According to r2SCAN, cadmium diphosphide (CdP2) [I4_122] has an n-type DOS effective mass of 0.50 m_e, an effective density of states in the conduction band at 300 K of 8.9e+18 cm^-3, an E_CB2 − E_CB1 of 1.77 eV, an effective hole mass of 0.56 m_e, a hole DOS mass m_dh of 0.95 m_e and a hole effective density of states (Nv) at 300 K of 2.3e+19 cm^-3.

According to r²SCAN+U, MgGe2VO6 [P2_1/c] has a Ge 4s electron count per atom (filled states) of 0.5, a centroid of the occupied Ge 4s PDOS (E_VBM = 0) of -10.47 eV, a Ge 4p electron count per atom (filled states) of 1.0, a centroid of the occupied Ge 4p PDOS (E_VBM = 0) of -7.38 eV, a V 3d electron count per atom (filled states) of 3.5 and a centroid of the occupied V 3d PDOS (E_VBM = 0) of -0.91 eV.

At the r²SCAN + SOC level, GeBrCl [P-1] shows a spin-orbit-induced spin splitting in the valence band of 0.00 meV, a VB spin-splitting coefficient α of 0.00 eV Å, a conduction-band spin splitting of 0.00 meV and a spin-splitting strength α in the conduction band of 0.00 eV Å.

At the r²SCAN+rVV10 level, RbHg5Cl11 [C2/m] shows an energy above the hull (EAH) of 0.0 meV/atom, a cohesive energy of the solid of 2.15 eV per atom, a ρ_calc of 5.35 g/cm3 and a spin-orbit-corrected formation energy per atom of -1.032 eV per atom.